Calculated properties

r²SCAN with HSE06 band edges run on argutite (germanium oxide), C_O, in the growth regime where the defect forms most readily (remark: further charges may be stable) finished: formation energy in the 0 charge state with the Fermi level at the valence band maximum = 4.89 eV, formation energy in the -1 charge state with the Fermi level at the valence band maximum = 7.04 eV